crystal	symmetry	case	theory	300 K drift mobility [cm² V⁻¹ s⁻¹]	300 K thermoelectric weighted mobility (μ$_{W}$) [cm² V⁻¹ s⁻¹]	diffusion coefficient D at 300 K [cm²/s]	momentum scattering time (300 K) [fs]	acoustic phonon contribution to resistivity (to the nearest 5%)	transport effective mass at 300 K [m_e]
hafnium oxide (HfO$_{2}$)	P4$_{2}$/nmc	free carriers (electrons)	PBEsol on HSE06 bands	21	20	0.54	11	5	0.91